DFT-HSE06 run on indium(I) tetrafluoroborate (InBF4) (Cmcm) finished: calculated bandgap energy = 5.32 eV
DFT-PBEsol run on ZnAl2O4 spinel (Fd-3m) finished: lattice parameter a = 8.098 Å, ρ = 4.586 g cm⁻³, mean NN distance = 1.923 Å, minimum first-shell coordination distance d_min of Al = 1.918 Å, first-shell Al bond distance (max.) = 1.918 Å [experiment: a = 8.08 Å (spinel), density = 4.6083 g/cm³ (gahnite, spinel, 299 K, X-ray diffraction)]